{"compound": "BT2", "space_group": "C2, monoclinic", "method": "DFT (r2SCAN)", "elastic constant C46 [GPa]": -15.6}
{"compound": "Mo6NbTa5", "space_group": "Immm, orthorhombic", "method": "DFT (r2SCAN)", "elastic constant C44 [GPa]": 61.2, "elastic constant C55 [GPa]": 117, "elastic constant C66 [GPa]": 60.9}
{"compound": "Pt7MnSi2", "space_group": "I4/mmm, tetragonal", "method": "DFT (r2SCAN)", "elastic constant C11 [GPa]": 314, "elastic constant C12 [GPa]": 199, "elastic constant C13 [GPa]": 168, "elastic constant C33 [GPa]": 314, "elastic constant C44 [GPa]": 69.5, "elastic constant C66 [GPa]": 130}
{"compound": "CdC2O4·3H2O", "space_group": "P-1, triclinic", "method": "r2SCAN+rVV10", "elastic constant C11 [GPa]": 87.7, "elastic constant C12 [GPa]": 22.8, "elastic constant C13 [GPa]": 23.5, "elastic constant C22 [GPa]": 47.0, "elastic constant C23 [GPa]": 24.8, "elastic constant C33 [GPa]": 38.0}
{"compound": "C9H7N5", "space_group": "P-1, triclinic", "method": "r2SCAN+rVV10", "elastic constant C44 [GPa]": 6.2, "elastic constant C55 [GPa]": 7.8, "elastic constant C66 [GPa]": 6.4, "elastic constant C14 [GPa]": 0.2, "elastic constant C15 [GPa]": 1.8, "elastic constant C16 [GPa]": -1.1}
{"compound": "ZnAg4La5", "space_group": "P4/mmm, tetragonal", "method": "DFT (r2SCAN)", "elastic constant C11 [GPa]": 73.0, "elastic constant C12 [GPa]": 43.5, "elastic constant C13 [GPa]": 44.4, "elastic constant C33 [GPa]": 72.0, "elastic constant C44 [GPa]": 24.2, "elastic constant C66 [GPa]": 26.0}
{"compound": "PdY2Ge", "space_group": "Amm2, orthorhombic", "method": "DFT (r2SCAN)", "elastic constant C11 [GPa]": 128, "elastic constant C12 [GPa]": 75.8, "elastic constant C13 [GPa]": 64.0, "elastic constant C22 [GPa]": 127, "elastic constant C23 [GPa]": 52.4, "elastic constant C33 [GPa]": 140}
{"compound": "AlCaSr2O4F", "space_group": "Fmmm, orthorhombic", "method": "DFT (r2SCAN)", "elastic constant C44 [GPa]": 81.5, "elastic constant C55 [GPa]": 67.1, "elastic constant C66 [GPa]": 57.5}
{"compound": "chalcopyrite MgSiP2", "space_group": "I-42d", "method": "DFT (r2SCAN)", "elastic constant C11 [GPa]": 129, "elastic constant C12 [GPa]": 54.0, "elastic constant C13 [GPa]": 66.1, "elastic constant C33 [GPa]": 88.8, "elastic constant C44 [GPa]": 56.3, "elastic constant C66 [GPa]": 43.0}
{"compound": "ZnPtY", "space_group": "Cmcm, orthorhombic", "method": "DFT (r2SCAN)", "elastic constant C44 [GPa]": 43.0, "elastic constant C55 [GPa]": 63.4, "elastic constant C66 [GPa]": 42.7}
{"compound": "C11H10O3N2S", "space_group": "Cm", "method": "r2SCAN+rVV10", "elastic constant C46 [GPa]": 1.9}
{"compound": "CoZnTe3O8", "space_group": "C2, monoclinic", "method": "r2SCAN+U", "elastic constant C46 [GPa]": 3.7}
{"compound": "Al2GaScO6", "space_group": "C2/c, monoclinic", "method": "DFT (r2SCAN)", "elastic constant C44 [GPa]": 114, "elastic constant C55 [GPa]": 93.2, "elastic constant C66 [GPa]": 62.6, "elastic constant C15 [GPa]": 10.1, "elastic constant C25 [GPa]": 20.5, "elastic constant C35 [GPa]": -7.5}
{"compound": "ZnIr3Ru2", "space_group": "P4/mmm, tetragonal", "method": "DFT (r2SCAN)", "elastic constant C11 [GPa]": 620, "elastic constant C12 [GPa]": 110, "elastic constant C13 [GPa]": 194, "elastic constant C33 [GPa]": 419, "elastic constant C44 [GPa]": 152, "elastic constant C66 [GPa]": 158}
{"compound": "calcium metatantalate", "space_group": "P4_2/mnm, tetragonal", "method": "DFT (r2SCAN)", "elastic constant C11 [GPa]": 248, "elastic constant C12 [GPa]": 169, "elastic constant C13 [GPa]": 119, "elastic constant C33 [GPa]": 413, "elastic constant C44 [GPa]": 57.3, "elastic constant C66 [GPa]": 197}
{"compound": "palladium(II) oxide chloride", "space_group": "I4_1/amd, tetragonal", "method": "DFT (r2SCAN)", "elastic constant C11 [GPa]": 106, "elastic constant C12 [GPa]": 26.6, "elastic constant C13 [GPa]": 41.0, "elastic constant C33 [GPa]": 69.8, "elastic constant C44 [GPa]": 9.8, "elastic constant C66 [GPa]": 4.8}